Computed values

Tm2S3 (space group P21/m) | DFT-r2SCAN | unit-cell volume (20 atoms) 441.4 Å³
InY4Zn2Al (space group R-3m) | DFT-r2SCAN | unit-cell volume (hexagonal axes) 574.1 Å³ | number of formula units Z 3
TiCoSi (space group P4/nmm) | DFT-r2SCAN | unit-cell volume 78.79 Å³ | number of atoms in the cell 6
cubic zinc selenide | PET-OMat-S+D3(BJ) (machine-learned potential) | unit-cell volume (8 atoms) 181.4 Å³ | volume per atom 22.68 Å³
SrAgAs (space group P6_3/mmc) | PET-MAD-S 1.6 (machine-learned potential) | unit-cell volume 149.1 Å³ | number of formula units Z 2
rock-salt YbS (space group Fm-3m) | DFT-r2SCAN | unit-cell volume 171.7 Å³ | number of formula units Z 4 | volume per atom 21.46 Å³
Al3P2As (space group P3m1) | DFT-PBEsol | unit-cell volume 127.3 Å³ | number of atoms in the cell 6 | volume per atom 21.22 Å³
CuAl5S8 thiospinel | DFT-r2SCAN | unit-cell volume (Z = 4) 986.7 Å³ | volume per atom 17.62 Å³